[rev-vdW-DF2] WMo3Se3Te5 [P3m1], +3% biaxial strain in the (0001) plane: relative change in the (0001) interplanar spacing = -1.538 %
[r2SCAN+D3(BJ)] HfSn2Te6 [P-3m1, No. 164], -1% biaxial strain in the (0001) plane: relative change in the (0001) interplanar spacing = 0.743 %
[DFT-r2SCAN] rhombohedral perovskite LaCuO3, +1% biaxial strain in the (0001) plane: relative change in the (0001) interplanar spacing = -0.832 %
[HSE06+D3] HfPtS4 [P-3m1, No. 164], +2% biaxial strain in the (0001) plane: relative change in the (0001) interplanar spacing = -1.527 %
[DFT-r2SCAN] MoP [P-6m2, No. 187], +0.5% biaxial strain in the (0001) plane: relative change in the (0001) interplanar spacing = -0.288 %
[DFT-PBEsol] FeCo3Ni3 [P63/m, No. 176], -1.2% biaxial strain in the (0001) plane: relative change in the (0001) interplanar spacing = 0.698 %
[DFT-r2SCAN] Lu3PBi2 [P-3m1], -1.5% biaxial strain in the (0001) plane: relative change in the (0001) interplanar spacing = 1.263 %
[DFT-r2SCAN] Bi8Te3 [R-3m], -1.5% biaxial strain in the (0001) plane: relative change in the (0001) interplanar spacing = 2.330 %